First-principles data

formula	functional	electron effective mass [mₑ]
MgGeO3 ilmenite	HSE06	0.35